crystal, symmetry, functional, result
Ga3NSe3, P-62m, PET-OMat-S+D3(BJ) (machine-learned potential), unit cell volume (7 atoms) 192.4 Å³
BaSrPtH6, Aea2, r²SCAN, unit cell volume (36 atoms) 476.3 Å³
NiZnAs, F-43m, PBEsol, unit-cell volume 175.9 Å³; number of atoms in the cell 12
Mg3Zn2O5, I4/mmm, PBEsol, volume of the conventional unit cell 190.1 Å³; number of formula units Z 2; volume per atom 9.504 Å³
ZnAsS, Pnma, PET-OMat-S (machine-learned potential), volume of the unit cell (12 atoms) 272.4 Å³; volume per atom 22.70 Å³
TaNbMo2, Fm-3m, r²SCAN, unit cell volume (16 atoms) 266.4 Å³
NaMoF4, P2_1/c, r²SCAN, unit cell volume 334.1 Å³; number of atoms in the cell 24
Hf2NbMoN4, P-6m2, PET-OMAD-S (machine-learned potential), unit cell volume 85.61 Å³; number of formula units Z 1
Hf5Al2C3, R-3m, PBEsol, unit-cell volume (hexagonal axes) 465.0 Å³; number of formula units Z 3; volume per atom 15.50 Å³
Sr2RuC18H18Br6, P-1, r2SCAN+rVV10, unit cell volume 543.6 Å³; number of formula units Z 1; volume per atom 12.08 Å³
CoBi2O6, P-31m, r²SCAN, unit cell volume (Z = 1) 113.0 Å³
Ga3AlAs2P2, Cmm2, PET-OMAD-S (machine-learned potential), cell volume V (16 atoms) 343.1 Å³